DFT results

Crystal; Symmetry; Theory; Electronic specific heat coefficient Cel/T [mJ/(mol K²)]
Mo2GaC MAX phase; P63/mmc; PBEsol+DMFT; 5.836